Task: estimate the r²SCAN with HSE06 band edges result for a Fe atom occupying a Mo lattice site (Fe_{Mo}) in BaMo4O8(PO4)2 [I-42m] (at the chemical potential limit most favorable to the defect) (remark: further charges may be stable).
Answer: defect formation energy with E_F halfway between the VBM and CBM 2.13 eV

Task: estimate the r²SCAN+rVV10 with HSE06 band edges result for a Bi atom occupying a Pb lattice site (Bi_{Pb}) in rock-salt lead(II) selenide [Fm-3m] (at the chemical potential limit most favorable to the defect) (remark: further charges may be stable).
Answer: defect formation energy with E_F halfway between the VBM and CBM -0.02 eV

Task: estimate the r²SCAN+rVV10 with HSE06 band edges result for a H interstitial (H_{i}) in Si2Se [Cmcm] (at the chemical potential limit most favorable to the defect).
Answer: defect formation energy with E_F halfway between the VBM and CBM 1.66 eV

Q: What does r²SCAN with HSE06 band edges give for a H interstitial (H_{i}) in ordered GaSb0.125As0.875 [F-43m] (at the chemical potential limit most favorable to the defect)?
A: The defect formation energy with E_F halfway between the VBM and CBM is 2.00 eV.

Q: What does r²SCAN+rVV10 with HSE06 band edges give for a H interstitial (H_{i}) in tellurite (tellurium dioxide) (at the chemical potential limit most favorable to the defect) (remark: further charges may be stable)?
A: The defect formation energy with E_F halfway between the VBM and CBM is 0.43 eV.

Task: estimate the r²SCAN with HSE06 band edges result for a native S interstitial (S_{i}) in Mg2HgS3 [Fdd2] (at the chemical potential limit most favorable to the defect) (remark: further charges may be stable).
Answer: defect formation energy with E_F halfway between the VBM and CBM 1.28 eV

Task: estimate the r²SCAN with HSE06 band edges result for Cd on Ag's site in Ag2CdSiS4 [Pmn21] (in the growth that favours it most).
Answer: defect formation energy with E_F halfway between the VBM and CBM 0.44 eV

Task: estimate the r²SCAN with HSE06 band edges result for a native Li interstitial (Li_{i}) in lithia [Fm-3m] (at the chemical potential limit most favorable to the defect).
Answer: defect formation energy with E_F halfway between the VBM and CBM 0.89 eV